First-principles data

DFT-r2SCAN run on LaMn2Ge2N (space group #65), (001) in-plane biaxial strain of -1% finished: volume = 16 Å³/atom